Simulation summary

When CuAg2AsSe4 [I-4, No. 82] is calculated with r²SCAN with spin–orbit coupling (remark: The undoped crystal's own electrons and holes change the coefficient by 10 μV/K or more up to 10¹⁹ per cm³ at 300 K, up to 10²⁰ at 600 K and up to 10²⁰ at 900 K, and the second set's often at heavier doping and lower temperature too. Those values, of which some even have their sign reversed, hang on the gap, and on giving electrons and holes the same relaxation time. r2SCAN can close a real gap. HSE06 gives these bands a gap of 0.41 eV), the intrinsic thermopower at 300 K with a scattering rate proportional to the density of states is -61 uV/K, the intrinsic thermopower at 600 K with a scattering rate proportional to the density of states is -31 uV/K and the intrinsic thermopower at 900 K with a scattering rate proportional to the density of states is -22 uV/K. We ran r²SCAN with spin–orbit coupling on Ag2CO3 [P21/m] (remark: The undoped crystal's own electrons and holes change the coefficient by 10 μV/K or more up to 10¹⁸ per cm³ at 600 K and up to 10¹⁹ at 900 K, and the second set's often at heavier doping and lower temperature too. Those values hang on the gap, and on giving electrons and holes the same relaxation time. r2SCAN usually makes a gap too narrow. HSE06 gives these bands a gap of 1.87 eV) and found that its intrinsic thermopower at 600 K with a scattering rate proportional to the density of states is -617 uV/K and its intrinsic thermopower at 900 K with a scattering rate proportional to the density of states is -427 uV/K.